First-principles data

We ran SevenNet-0 (machine-learned potential) on hexagonal ordered Ta$_{0.6}$Nb$_{0.4}$N (P-6m2, No. 187) and found that its bulk modulus is 333 GPa.
When Mg2MnVN4 (Pmn21) is calculated with r2SCAN, the bulk modulus is 135 GPa.
When orthorhombic MgZr$_3$N (Cmcm, No. 63) is calculated with r2SCAN, the bulk modulus is 105 GPa.
When trigonal HfZrInN (P-3m1, No. 164) is calculated with MACE-MPA-0 (machine-learned potential), the bulk modulus is 146 GPa.
We ran PBEsol on tetragonal ErCoC (P4$_2$/mmc, No. 131) and found that its bulk modulus is 157 GPa.
We ran r2SCAN on rhombohedral Mg$_{13}$RuRh$_6$Cu$_{21}$In (R3, No. 146) and found that its bulk modulus is 121 GPa.
When rhombohedral LiAl(CO$_3$)$_2$ (R-3, No. 148) is calculated with r2SCAN+U, the bulk modulus is 88 GPa.
We ran r2SCAN on monoclinic LaSi$_5$ (C2/m, No. 12) and found that its bulk modulus is 61 GPa.
When cubic SrPd$_3$Hf$_4$O$_{12}$ (Im-3, No. 204) is calculated with r2SCAN, the bulk modulus is 217 GPa.
We ran r2SCAN+rVV10 on Sr2AgBi (Fm-3m) and found that its bulk modulus is 36 GPa.
We ran r2SCAN on orthorhombic Sc$_3$Ag$_2$Al$_2$ (Cmmm, No. 65) and found that its bulk modulus is 81 GPa.
We ran PET-OMAD-S (machine-learned potential) on orthorhombic Mg$_3$In$_2$Sn$_3$ (Immm, No. 71) and found that its bulk modulus is 45 GPa.
When tetragonal BeZnSn$_2$As$_4$ (I-42m, No. 121) is calculated with PET-OMAD-S (machine-learned potential), the bulk modulus is 61 GPa.
When trigonal GeSb$_4$Te$_6$S (P-3m1, No. 164) is calculated with r2SCAN+rVV10, the bulk modulus is 34 GPa.
When MgZn2-type ZrTc$_2$ is calculated with r2SCAN, the bulk modulus is 228 GPa.
When TiAuGa2 (P4/mmm) is calculated with r2SCAN, the bulk modulus is 131 GPa.
When Zr6CoGa2H10 (P-62c) is calculated with r2SCAN, the bulk modulus is 131 GPa.
We ran PBEsol on trigonal BaScCu$_2$Ge$_2$ (P-3m1, No. 164) and found that its bulk modulus is 74 GPa.
We ran r2SCAN on hexagonal LuFe$_4$B (P6/mmm, No. 191) and found that its bulk modulus is 161 GPa.
When tetragonal Sc$_2$GaGeO$_2$ (P4/mmm, No. 123) is calculated with PBEsol, the bulk modulus is 96 GPa.
We ran r2SCAN on orthorhombic In$_2$HfO$_5$ (Pnma, No. 62) and found that its bulk modulus is 161 GPa.
When orthorhombic YPtGa (Pnma, No. 62) is calculated with r2SCAN, the bulk modulus is 122 GPa.
When LaZnPO (R-3m) is calculated with MACE-MPA-0 (machine-learned potential), the bulk modulus is 104 GPa.
When hexagonal Al$_3$PAs$_2$ (P6$_3$mc, No. 186) is calculated with GFN1-xTB (tight binding), the bulk modulus is 68 GPa.
When tetragonal TiNbCu (P4/nmm, No. 129) is calculated with r2SCAN, the bulk modulus is 148 GPa.
When CsLuZnS3 (Cmcm) is calculated with r2SCAN+rVV10, the bulk modulus is 36 GPa.
When trigonal TlAlW$_2$O$_8$ (P-3m1, No. 164) is calculated with MACE-MPA-0 (machine-learned potential), the bulk modulus is 35 GPa.
We ran r2SCAN on Mg8IrPd2 (Immm) and found that its bulk modulus is 74 GPa.
We ran r2SCAN+rVV10 on Hg3BeTe4 (P-43m) and found that its bulk modulus is 47 GPa.
We ran r2SCAN on rhombohedral KLuS$_2$ (R-3m, No. 166) and found that its bulk modulus is 50 GPa.
When rhombohedral FeAl$_{31}$O$_{48}$ (R3, No. 146) is calculated with r2SCAN, the bulk modulus is 255 GPa.
When α-LiGaO$_2$ is calculated with r2SCAN, the bulk modulus is 141 GPa.